{"compound": "rock-salt yttrium monocarbide", "method": "r²SCAN", "αV/3 at 300 K (r2SCAN, full QHA) [ppm/K]": 8.1, "absolute ratio of negative- to positive-Grüneisen mode contributions to thermal expansion at 300 K, calculated with r²SCAN [%]": 0.00}